First-principles data

Task: estimate the DFT (r2SCAN) result for orthorhombic LaThFe4Ge3Si in Amm2, orthorhombic (remark: the magnetic order is undecided).
Answer: site magnetic moment (max.) 2.58 Bohr magnetons, saturation magnetization 0.00 T, magnitude of the spin polarization at the Fermi level 0.00 % and E(lowest non-FM order) − E(FM) -1.2 meV per magnetic atom

Task: estimate the DFT (r2SCAN) result for trigonal LaIn2Ge2 in P-3m1, trigonal.
Answer: 5d-projected local density of states at the Fermi level per eV per lanthanum atom 0.55, 4f-projected local density of states at the Fermi level per eV per lanthanum atom 0.087, 5s-projected local density of states at the Fermi level per eV per indium atom 0.18, 5p-projected local density of states at the Fermi level per eV per indium atom 0.17, 4s-projected local density of states at the Fermi level per eV per germanium atom 0.040 and 4p-projected local density of states at the Fermi level per eV per germanium atom 0.18

Task: estimate the DFT (r2SCAN) result for rhombohedral BaCO3 in R3m, rhombohedral (calculated at 300 K).
Answer: frequency at 50% cumulative lattice thermal conductivity 54 cm^-1 and frequency at 90% cumulative lattice thermal conductivity 105 cm^-1

Q: What does r2SCAN+rVV10 give for P63/mmc C(0001) on P-3m1 SrZn2P2(0001)?
A: The minimum distance across the interface d_min is 3.53 Å and the interfacial dipole shift is -0.60 eV.

Task: estimate the DFT (r2SCAN) result for SrPt4Au8 in I4/mmm.
Answer: shear modulus G 33.0 GPa, Young modulus 91.9 GPa, Poisson's coefficient ν 0.39, mass density 16.8 g/cm^3, bulk modulus under hydrostatic loading 140 GPa and Ranganathan–Ostoja-Starzewski anisotropy index 2.1

Task: estimate the DFT (r2SCAN) result for Zr2SiAsS2 in P-4m2.
Answer: C_abs/V of a small sphere in water (400–700 nm) 12 μm²/μm³ and C_abs/V of a small sphere in water (700–1350 nm) 7.0 μm²/μm³

Q: What does DFT (r2SCAN) give for hexagonal NdPdSn in P-62m, hexagonal?
A: The shear modulus G is 45.2 GPa, the Young modulus is 117 GPa, the Poisson's coefficient ν is 0.30, the mass density is 8.87 g/cm^3, the bulk modulus under hydrostatic loading is 95.2 GPa and the Ranganathan–Ostoja-Starzewski anisotropy index is 0.16.

Q: What does DFT (r2SCAN) give for ZrRhBi in F-43m?
A: The shear modulus G is 57.0 GPa, the Young modulus is 150 GPa, the Poisson's coefficient ν is 0.31, the mass density is 10.2 g/cm^3, the bulk modulus under hydrostatic loading is 134 GPa and the Ranganathan–Ostoja-Starzewski anisotropy index is 0.01.

Q: What does r2SCAN+rVV10 give for monoclinic Ca3Pd2Sb4 in C2/m, monoclinic?
A: The EFG V_zz (Pd) is 3.50 ×10²¹ V/m², the electric field gradient asymmetry η at the palladium nucleus is 0.05, the magnitude of the Pd quadrupole coupling constant is 55.8 MHz and the highest ν_NQR(Pd) is 16.7 MHz.

Task: estimate the r2SCAN+rVV10 with dielectric-dependent hybrid r2SCAN band edges result for cubic BAs(110) on top of cubic BeS(110).
Answer: ΔE_v (BAs relative to BeS) 2.88 eV

Task: estimate the DFT (r2SCAN) result for tetragonal SrV4O9 in P4/n, tetragonal.
Answer: E_f -2.78 eV per atom

Task: estimate the DFT (PBEsol) result for orthorhombic FeCo10Ni in Pmm2, orthorhombic.
Answer: unit-cell parameter a 2.456 Å, b 11.98 Å, c 4.254 Å, mass density 9.336 g/cm^3, average nearest-neighbor distance 2.435 Å and average distance between Fe and its 12 nearest neighbours 2.465 Å

Task: estimate the WC result for zincblende BeSe in F-43m, cubic (-1% equibiaxial strain in (111)).
Answer: electron effective mass m* 0.33 m_e

Task: estimate the DFT-LDA result for trigonal CoAu2AgIn in P3m1, trigonal.
Answer: calculated VBM–CBM gap 0.00 eV

Task: estimate the r2SCAN+U+rVV10 result for monoclinic InCrF4 in C2/m, monoclinic.
Answer: EFG V_zz (In) -5.21 ×10²¹ V/m², electric field gradient asymmetry η at the indium nucleus 0.90, magnitude of the In quadrupole coupling constant 97.2 MHz, highest ν_NQR(In) 15.1 MHz, EFG V_zz (Cr) -4.16 ×10²¹ V/m² and electric field gradient asymmetry η at the chromium nucleus 0.61

Q: What does r2SCAN+U+rVV10 give for triclinic V6O5F19 in P1, triclinic?
A: The m_dh* is 12 m_e, the N_V (300 K) is 1e+21 cm^-3 and the splitting between the top valence band and the next same-spin band is 1.43 eV.

Q: What does BLYP give for cubic Ba2SrSeO6 in Fm-3m, cubic (remark: doubtful: it includes the strain energy of another functional's geometry)?
A: The E_f is -2.11 eV per atom.

Q: What does DFT (r2SCAN) give for monoclinic Si(SeO3)2 in P21/c, monoclinic?
A: The pressure derivative of the band gap is -55.9 meV/GPa, the calculated ∂E_g/∂(ln V) is 2.82 eV, the calculated derivative of the smallest direct gap with respect to ln V is 2.01 eV and the bulk modulus under hydrostatic loading is 50.4 GPa.

Q: What does r2SCAN+U give for triclinic MgMn2(PO4)2 in P1, triclinic?
A: The mean atoms-in-molecules (AIM) basin volume for Mg is 5.1 Å^3, the mean atoms-in-molecules (AIM) basin volume for Mn is 11.7 Å^3, the mean atoms-in-molecules (AIM) basin volume for P is 2.8 Å^3 and the mean atoms-in-molecules (AIM) basin volume for O is 16.1 Å^3.

Q: What does r2SCAN+U+rVV10 give for rhombohedral K3Na3MnCl8 in R-3m, rhombohedral?
A: The minimum Mn–Cl interatomic distance is 2.58 Å, the minimum Na–Cl interatomic distance is 2.80 Å and the minimum K–Cl interatomic distance is 3.06 Å.

Task: estimate the DFT (r2SCAN) result for cubic MnNi7 in Fm-3m, cubic.
Answer: mass density 8.92 g/cm^3, E_hull (compound itself excluded from the hull) 17 meV atom⁻¹, atomisation energy per atom 4.56 eV per atom and total density of states (TDOS) at E_F 0.92 per eV per atom

Task: estimate the rVV10 result for C10H4Bi2S2 in P21/c.
Answer: E_f 0.32 eV per atom

Task: estimate the DFT (r2SCAN) result for orthorhombic LaNi in Cmcm, orthorhombic (spin-unpolarized).
Answer: E_f -0.26 eV per atom
When LaNi (Cmcm) is measured, the formation enthalpy is -49.6 kJ/mol (298 K, high temperature calorimetry).

Task: estimate the DFT (r2SCAN) result for hexagonal Ba5(O2)(PO4)3 in P63/m, hexagonal.
Answer: NN O–O separation 1.32 Å, minimum P–O interatomic distance 1.55 Å and minimum Ba–O interatomic distance 2.64 Å

Task: estimate the EAM (force field) result for orthorhombic W2Ag in Fmmm, orthorhombic.
Answer: lowest zone-centre optic mode frequency (negative when imaginary) 54.18 cm^-1

Task: estimate the HSE06 + SOC result for conduction electrons in hexagonal LiN3·H2O in P63/mcm, hexagonal.
Answer: max. power factor/τ (T = 300 K) 8.0 ×10¹⁰ W/(m K² s), max. power factor/τ (T = 600 K) 20 ×10¹⁰ W/(m K² s) and max. power factor/τ (T = 900 K) 26 ×10¹⁰ W/(m K² s)

Task: estimate the hybrid DFT (HSE06) result for a neutral Li monovacancy (12-fold site) in hexagonal Li10N3Br in P-6m2, hexagonal (28-atom cell, chemical potentials of the pure elements).
Answer: energy of formation 2.84 eV

Q: What does hybrid DFT (HSE06) give for orthorhombic Mo3AlGa2Sb3 in Fmm2, orthorhombic?
A: The calculated VBM–CBM gap is 0.00 eV.

Task: estimate the SOGGA result for NaCl-type CrC (+1.6% biaxial (110) strain at constant perpendicular cell length) (remark: without LO-TO splitting).
Answer: highest Γ-point phonon frequency 493 cm^-1

Q: What does PET-OMat-S (machine-learned potential) give for kotulskite (PdTe) (uniaxial strain ε = -1.5% along [0001])?
A: The lowest zone-centre optic mode frequency (negative when imaginary) is 65.01 cm^-1.

Task: estimate the DFT (PBEsol) result for tetragonal Hf4Fe3Co in P4/mmm, tetragonal.
Answer: DOS near E_F (about ±0.2 eV) 0.656 states/eV per atom, spin polarization around the Fermi energy 37.06 %, Hill shear modulus 70.73 GPa, E_VRH 187.8 GPa, C11 305.4 GPa and C12 119.8 GPa

Q: What does DFT (r2SCAN) give for rhombohedral ordered Ba0.25Sr0.75Al2 in R3m, rhombohedral?
A: The 5d-projected local density of states at the Fermi level per eV per barium atom is 0.49, the 4d-projected local density of states at the Fermi level per eV per strontium atom is 0.45 and the 3p-projected local density of states at the Fermi level per eV per aluminum atom is 0.39.